formula	symmetry	system	theory	Curie point from molecular-field theory with force-theorem exchange constants [K]
Ni₁₂Y	I4/mmm	transition: Curie	PBE force theorem, mean field	253